Calculated properties

compound, space group, theory, states at the Fermi level [per eV per atom]
hexagonal Sr5Mg19Si12, #189, r²SCAN, 0.056
tetragonal WNi12In3, #123, r²SCAN, 0.41
orthorhombic YAg2Al5, #71, r²SCAN, 0.27
hexagonal Zr5Pb3Te, #193, r²SCAN, 0.29
monoclinic NiPtSb4, #10, r²SCAN, 0.33
orthorhombic Y2AgIn3, #69, r²SCAN, 0.52
orthorhombic Ti4InC, #63, r²SCAN, 0.65
monoclinic Ho4Ni2InGe4, #12, r²SCAN, 0.29
hexagonal iron arsenide, #194, r²SCAN, 0.53
monoclinic Sc5O5N, #12, r²SCAN, 0.25
tetragonal ScMgTi2N, #123, r²SCAN, 0.43
HfZr5, Cmmm, r²SCAN, 1.43
AgMn4O8, I4/m, r²SCAN+U, 0.34
orthorhombic Ba5Au6, #65, r²SCAN, 0.60
monoclinic Sr2AuGe2, #12, r²SCAN, 0.44
rhombohedral SrIrCu2, #166, r²SCAN, 0.49